We ran r2SCAN meta-GGA on Mg3HfZr12 (P4/mmm, no. 123) and found that its permittivity at 633 nm (ε1) is -5.8 and its permittivity at 633 nm (ε2) is 22.

When Cu3MgNi4O12 (Im-3) is calculated with r2SCAN+U, the permittivity at 633 nm (ε1) is 1.7 and the permittivity at 633 nm (ε2) is 7.8.

We ran r2SCAN meta-GGA on Ta5W5Mo2 (C2/m, no. 12) and found that its permittivity at 633 nm (ε1) is -1.9 and its permittivity at 633 nm (ε2) is 23.

We ran r2SCAN meta-GGA on Y3Pt4In2 (C2/m) and found that its permittivity at 633 nm (ε1) is -4.4 and its permittivity at 633 nm (ε2) is 12.

We ran r2SCAN meta-GGA on Pd4PtAu3 (I4/mmm, no. 139) and found that its permittivity at 633 nm (ε1) is -11 and its permittivity at 633 nm (ε2) is 18.

When ScCu4Zn (F-43m) is calculated with r2SCAN meta-GGA, the permittivity at 633 nm (ε1) is -11 and the permittivity at 633 nm (ε2) is 21.

When Cu4P (I-42m, no. 121) is calculated with r2SCAN meta-GGA, the permittivity at 633 nm (ε1) is 8.5 and the permittivity at 633 nm (ε2) is 21.

When CsPt2B2 (C2/m, no. 12) is calculated with r2SCAN meta-GGA, the permittivity at 633 nm (ε1) is 5.8 and the permittivity at 633 nm (ε2) is 0.77.

When Sr3LaFe4O12 (Im-3m, no. 229) is calculated with r2SCAN+U, the permittivity at 633 nm (ε1) is 3.9 and the permittivity at 633 nm (ε2) is 2.4.

We ran r2SCAN meta-GGA on Ta6W5Mo (Immm) and found that its permittivity at 633 nm (ε1) is -3.2 and its permittivity at 633 nm (ε2) is 15.

We ran r2SCAN meta-GGA on Ca5LaMg6 (Immm, no. 71) and found that its permittivity at 633 nm (ε1) is -6.0 and its permittivity at 633 nm (ε2) is 11.

We ran r2SCAN meta-GGA on nickel antimony sulfide (P2_13, no. 198) and found that its permittivity at 633 nm (ε1) is 6.2 and its permittivity at 633 nm (ε2) is 16.

We ran r2SCAN meta-GGA on NbAg2Au8 (C2/m) and found that its permittivity at 633 nm (ε1) is 0.04 and its permittivity at 633 nm (ε2) is 36.

We ran r2SCAN meta-GGA on La2Cu3AgAs4 (P-4m2, no. 115) and found that its permittivity at 633 nm (ε1) is 7.5 and its permittivity at 633 nm (ε2) is 22.

We ran r2SCAN meta-GGA on Sc2IrPt (P4/mmm) and found that its permittivity at 633 nm (ε1) is -7.1 and its permittivity at 633 nm (ε2) is 9.7.

When CrPt2Cu (P4/mmm, no. 123) is calculated with r2SCAN meta-GGA, the permittivity at 633 nm (ε1) is -6.3 and the permittivity at 633 nm (ε2) is 30.

We ran r2SCAN meta-GGA on MgZrCuAu (F-43m) and found that its permittivity at 633 nm (ε1) is -0.17 and its permittivity at 633 nm (ε2) is 12.

We ran r2SCAN meta-GGA on ZnGa3As4 (I-42m, no. 121) and found that its permittivity at 633 nm (ε1) is 5.0 and its permittivity at 633 nm (ε2) is 1.6.

We ran r2SCAN+rVV10 on SrAg2AlSe4 (I222) and found that its permittivity at 633 nm (ε1) is 4.5 and its permittivity at 633 nm (ε2) is 2.0.

We ran r2SCAN meta-GGA on Pt6Cu2Al (P4_2/mnm, no. 136) and found that its permittivity at 633 nm (ε1) is -14 and its permittivity at 633 nm (ε2) is 23.

When Mg2Zn16Ga (R3m, no. 160) is calculated with r2SCAN meta-GGA, the permittivity at 633 nm (ε1) is -30 and the permittivity at 633 nm (ε2) is 37.

When ScPtSi (Pnma, no. 62) is calculated with r2SCAN meta-GGA, the permittivity at 633 nm (ε1) is 0.17 and the permittivity at 633 nm (ε2) is 14.

When Pd8BBi2 (C2/m, no. 12) is calculated with r2SCAN meta-GGA, the permittivity at 633 nm (ε1) is -4.7 and the permittivity at 633 nm (ε2) is 16.

We ran r2SCAN meta-GGA on Mg3RuPd2In3 (P-62m) and found that its permittivity at 633 nm (ε1) is -7.6 and its permittivity at 633 nm (ε2) is 16.